First-principles data

## A15 Ta3Sb
isotropic Eliashberg theory in r2SCAN results
r2SCAN superconducting transition temperature from isotropic Eliashberg theory: 0.1 K
experiment: superconducting temperature 0.7 K (A-15, approximate composition)

## Cr5Ir [#123], P = 8 GPa
r2SCAN results
remark: doubtful
net magnetization: 0.4 μB per atom

## Cs4SSe [R-3m], I substituting for S, 1 in 4
PBEsol+D3(BJ) results
remark: doubtful: the moment doesn't fit the electron count, so bands are partly filled on this k-mesh
net magnetic moment of the simulation cell (spin only): 0.750 μ_B
largest atomic spin magnetic moment: 0.014 μ_B

## NH4H2PO4 [#19]
r2SCAN+rVV10 results
hole effective mass along b: 6.4 m₀
hole effective mass along the a axis: 7.8 m₀

## Pd3SbP [P21/c]
r2SCAN results
per-atom electron population of the occupied Pd(4d) states: 9.3
barycentre of the filled part of the Pd 4d band referenced to the Fermi energy: -3.58 eV
per-atom electron population of the occupied Sb(5s) states: 1.7
barycentre of the filled part of the Sb 5s band referenced to the Fermi energy: -9.68 eV
per-atom electron population of the occupied Sb(5p) states: 3.3
barycentre of the filled part of the Sb 5p band referenced to the Fermi energy: -3.96 eV

## Al3As2Bi [#44]
N12 results
frequency of the lowest Γ-point optical mode (negative values denote imaginary frequencies): 57.23 1/cm

## β-(Al0.25Ga0.75)2O3/β-(Al0.75Ga0.25)2O3 heterojunction, coherently strained to (001)-oriented β-AlGaO3
a dielectric-dependent hybrid with spin–orbit coupling results
remark: this method failed a lab check: barrier for holes
hole barrier from the first layer into the second layer: 0.260 eV

## Sr2TbAlSe5 [Cmc21], Mg on Tb's site
r2SCAN+rVV10 with HSE06 band edges results
number of unpaired spins in the +1 charge state (4f electrons not counted): 0.00
number of unpaired spins in the 0 charge state (4f electrons not counted): 1
number of unpaired spins in the -1 charge state (4f electrons not counted): 0.00

## Er2ReC2 [#62]
r2SCAN results
elastic stiffness constant C11: 265 GPa
elastic stiffness constant C12: 57.9 GPa
elastic stiffness constant C13: 85.8 GPa
elastic stiffness constant C22: 307 GPa
elastic stiffness constant C23: 67.5 GPa
elastic stiffness constant C33: 244 GPa

## YF3 [P63/m], Ca on Y's site
r2SCAN with HSE06 band edges results
remark: further charges may be stable
(0/-) charge transition level above the VBM: 2.53 eV
(0/-) charge transition level below the CBM: 7.90 eV

## Na6MnTe4 [#186]
r2SCAN+rVV10 results
remark: without LO-TO splitting
ω_max(Γ): 212 1/cm

## PdNi4Cu4 [#139]
LDA results
DOS within ~0.2 eV of EF: 1.276 states/eV per atom
spin polarisation of the electronic states near the Fermi level: -27.48 %
largest atomic spin magnetic moment: 0.168 μ_B

## KCa4(BO3)3 [#40]
r2SCAN results
hole effective mass along the a axis: 2.9 m₀
mh* (∥ c): 4.9 m₀
hole effective mass along b: 22 m₀

## Au2(SO3)Se3 [#51]
r2SCAN+rVV10 results
E_form: -0.4 eV atom⁻¹

## SrCaSe2 [#194]
r2SCAN+rVV10 results
energy above the ground-state hull: 62 meV per atom
cohesive energy (E_coh): 4.69 eV atom⁻¹
mass density: 4.23 g/cc

## double perovskite Ca2ScOsO6
r2SCAN results
E_form: -2.8 eV atom⁻¹

## Y3PtAl5 [#189]
r2SCAN results
unscreened plasma energy of the conduction electrons: 3.02 eV
lowest plasmon energy: 14.50 eV
opaque-surface solar absorptance α_sol: 47 %
T_lum (film thickness 10 nm): 20 %
width of the hyperbolic frequency range: 0.00 eV
mean imaginary part of the interband dielectric function from 800 to 2500 nm: 25

## PdPt2Sn4 [C2/m]
r2SCAN results
imaginary part of the interband dielectric function at 3 eV: 14
imaginary part of the interband dielectric function at 5 eV: 7.3

## NaTa13Bi2 [#123]
r2SCAN+rVV10 results
net magnetization: 0.0 μB per atom

## Li4Al3Si3O12Cl [P-43n], at 300 K
r2SCAN results
phonon frequency below which 50% of the heat is carried for a grain size of 100 nm: 74 1/cm
phonon frequency below which 90% of the heat is carried for a grain size of 100 nm: 215 1/cm

## Sr2SnBi4 [#115]
r2SCAN+rVV10 results
DOS(EF) (with SOC): 0.38 per eV per atom

## FePd6Pt3 [P21/m]
r2SCAN results
net magnetization: 0.6 μB per atom

## Li2Al2SSe3 [C2]
r2SCAN+D3(BJ)-ATM results
mean electronic dielectric constant ε∞: 4.436
polarization-averaged long-wavelength refractive index: 2.106

## LuPSe [#62]
r2SCAN results
atomic volume: 20 A^3/atom